DFT results

The (0 0 1) facet of Pb2PdCl6 in P21/c, no. 14 (12.1 Å thick layer) was studied in r2SCAN, where its surface IP equals 6.6 eV.